Simulation summary

When a (100)-oriented slab of Pt3Ni (about 8 Å thick, with V for the outermost Ni) is calculated with PBEsol+DMFT, the Sommerfeld coefficient γ is 15.480 mJ/(mol K²).